Simulation summary

Crystal	Space group	System	Method	Mean LTC at 300 K and 20 nm grain size from BTE calculations with a machine-learned force field after changing the mass of one element [W m⁻¹ K⁻¹]
O4TeZn	P2/c	temperature: 300, grain: 20, mass of: Zn, mass: 127.6	Boltzmann equation in PET-MAD, on a structure that the potential relaxed and DFT didn't, with Zn's mass set to 127.6	2.62